| compound | symmetry | method | remark | result |
|---|---|---|---|---|
| fcc Fe | - | DFT (PBE) | - | volume of the conventional unit cell (4 atoms) 42.62 Å³ |
| Li$_2$MnS$_3$ | C2/m, #12 | r2SCAN meta-GGA | - | volume of the conventional unit cell 380.6 Å³; number of formula units Z 4 |
| SnSi$_2$ | P3m1, #156 | GFN1-xTB (tight binding) | - | volume of the conventional unit cell 151.2 Å³; number of atoms in the cell 6 |
| alpha′-NaV$_2$O$_5$ | - | DFT (PBEsol) | - | volume of the conventional unit cell (16 atoms) 195.0 Å³ |
| RuNbO4 | I41md | r2SCAN meta-GGA | - | volume of the conventional unit cell 268.1 Å³; number of atoms in the cell 24 |
| LaRu$_2$BGe$_2$ | P4/mmm, #123 | SOGGA | - | volume of the conventional unit cell 95.08 Å³; number of formula units Z 1 |
| AlGa3Sb2As2 | R3m | r2SCAN meta-GGA | - | volume of the conventional unit cell (hexagonal axes) 620.3 Å³; number of formula units Z 3 |
| RbLiIrCl$_6$ | P312, #149 | r2SCAN meta-GGA | - | volume of the conventional unit cell (Z = 1) 254.8 Å³ |
| Ba3Ag4 | R-3 | r2SCAN+rVV10 | - | volume of the conventional unit cell (hexagonal axes, Z = 6) 1323 Å³ |
| Ca$_2$Pd$_2$Au$_3$ | C2/m, #12 | DFT (PBEsol) | - | volume of the conventional unit cell 276.0 Å³; number of atoms in the cell 14 |
| NaLi3Cl4 | Pm-3m | DFT (PBE) | - | volume of the conventional unit cell 150.7 Å³; number of atoms in the cell 8; volume per atom 18.84 Å³ |
| NaTlSe2 | I41/amd | r2SCAN meta-GGA | - | volume of the conventional unit cell (16 atoms) 414.9 Å³ |
| KBrF$_4$ | I4/mcm, #140 | PET-OMAD-S (machine-learned potential) | - | volume of the conventional unit cell 426.6 Å³; number of formula units Z 4 |
| InHf$_2$Zr$_3$N$_4$ | C2/m, #12 | PET-MAD-S 1.6 (machine-learned potential) | - | volume of the conventional unit cell (Z = 2) 294.4 Å³; volume per atom 14.72 Å³ |
| BaBiS$_2$F | P4/nmm, #129 | PET-MAD-S 1.6+D3(BJ) (machine-learned potential) | - | volume of the conventional unit cell 244.5 Å³; number of atoms in the cell 10 |
| cubic SrRbCl3 | - | r2SCAN meta-GGA | - | volume of the conventional unit cell (5 atoms) 180.0 Å³; volume per atom 36.01 Å³ |
| Sc$_2$Nb$_2$O$_7$ | C2/m, #12 | r2SCAN meta-GGA | - | volume of the conventional unit cell (22 atoms) 301.6 Å³; volume per atom 13.71 Å³ |
| RbNa(NH$_2$)$_2$ | Pnma, #62 | r2SCAN+rVV10 | - | volume of the conventional unit cell 380.2 Å³; number of formula units Z 4 |
| LaPdCuSb$_2$ | P4/nmm, #129 | r2SCAN meta-GGA | - | volume of the conventional unit cell 224.2 Å³; number of formula units Z 2 |
| Cs2Hg3I8 | Cm | revTPSS | it relaxed far from the starting structure | volume of the conventional unit cell 1342 Å³; number of atoms in the cell 26 |
| Li$_2$AgP | P6$_3$/mmc, #194 | DFT (PBE) | - | volume of the conventional unit cell 125.7 Å³; number of formula units Z 2; volume per atom 15.71 Å³ |
| BaMnF$_5$ | C2/c, #15 | r2SCAN+U | - | volume of the conventional unit cell 402.4 Å³; number of formula units Z 4 |
| CrTa$_2$O$_7$ | I-4m2, #119 | r2SCAN meta-GGA | - | volume of the conventional unit cell 256.4 Å³; number of formula units Z 2 |
| Mg$_5$InGa | P4/mmm, #123 | SCAN+rVV10 | - | volume of the conventional unit cell (7 atoms) 153.9 Å³ |
| Ba2Zn3 | Immm | r2SCAN meta-GGA | - | volume of the conventional unit cell (10 atoms) 298.3 Å³ |
| Mo$_2$FeGaN | P4/mmm, #123 | DFT (PBEsol) | - | volume of the conventional unit cell 61.81 Å³; number of atoms in the cell 5 |
| GeSiO$_4$ | C2, #5 | vdW-DF | - | volume of the conventional unit cell (24 atoms) 369.7 Å³ |
| TiWN$_2$ | P4/mmm, #123 | AM05 | - | volume of the conventional unit cell 38.41 Å³; number of atoms in the cell 4 |
| BaSb | P-62m, #189 | r2SCAN meta-GGA | - | volume of the conventional unit cell (Z = 6) 524.3 Å³ |
| Ba$_2$YO$_4$ | I4/mmm, #139 | r2SCAN+SOC | - | volume of the conventional unit cell 257.6 Å³; number of formula units Z 2 |
| Ta$_2$W$_2$Se$_6$TeS | Cm, #8 | r2SCAN+D3(BJ) | - | volume of the conventional unit cell 519.2 Å³; number of formula units Z 2 |
| WMoO6 | P4/nmm | PET-OMAD-S (machine-learned potential) | - | volume of the conventional unit cell (16 atoms) 223.2 Å³ |